First-principles data

NaS2 in I-42d, H interstitial (H_{i}) | r²SCAN with HSE06 band edges | ZPL (e⁻ capture at q = 0): 1.75 eV | reorganization energy for electron capture by the q = 0 defect: 0.44 eV | ⟨ħω⟩ (e⁻ capture, initial q = 0): 41 meV | lower bound on the electron–phonon coupling strength (Huang–Rhys S) for electron capture at defect charge 0: 10.7 | classical CC-diagram barrier to nonradiative electron trapping by a defect of charge 0: 0.99 eV | PL peak position for radiative electron capture by the 0 charge state: 1.31 eV
SmZn2 in Imma | r²SCAN | maximum phonon energy: 24 meV